DFT results

At the r²SCAN level, monoclinic Sr₂B in #10 shows a volume of the unit cell of 2036 Å³ and a number of atoms in the cell of 54.

According to LDA, cubic ScPt₇ in #225 has a volume of the unit cell of 477.1 Å³, a number of atoms in the cell of 32 and a volume per atom of 14.91 Å³.

According to r²SCAN, monoclinic BaP₃ in #12 has a volume of the unit cell of 399.2 Å³, a number of formula units Z of 4 and a volume per atom of 24.95 Å³.

At the GGA-PBEsol level, orthorhombic copper(III) oxide in #43 shows a volume of the unit cell (Z = 8) of 389.8 Å³.

At the HSE06 level, trigonal YTiSbO₆ in #149 shows a volume of the unit cell of 111.9 Å³, a number of formula units Z of 1 and a volume per atom of 12.43 Å³.

According to MACE-MPA-0 (machine-learned potential), orthorhombic platinum ditelluride in #58 has a volume of the unit cell (Z = 2) of 159.0 Å³ and a volume per atom of 26.50 Å³.

At the rev-vdW-DF2 level, PtSn2Ta2S10 in P-3m1 shows a volume of the unit cell (Z = 1) of 310.6 Å³.

At the r²SCAN level, orthorhombic CaRuAl in #74 shows a volume of the unit cell of 224.8 Å³, a number of formula units Z of 4 and a volume per atom of 18.73 Å³.

At the r²SCAN level, monoclinic Ho₂Ir₂Be in #15 shows a volume of the unit cell (Z = 4) of 371.8 Å³ and a volume per atom of 18.59 Å³.

At the HSE06+D3 level, Zn2TeS in P-4m2 shows a volume of the unit cell of 92.64 Å³ and a number of formula units Z of 1.

At the mBEEF level, HfTeH2 in R3m shows a volume of the unit cell (hexagonal axes) of 162.0 Å³ and a number of atoms in the cell of 12.

According to r²SCAN, In2Ga3As5 in I-4m2 has a volume of the unit cell (20 atoms) of 499.3 Å³ and a volume per atom of 24.97 Å³.